First-principles data

Crystal, Space group, Method, Volume of the conventional unit cell [Å³], Number of atoms in the cell
CrO(OH), Pmn21, r²SCAN+rVV10, 61.68, 8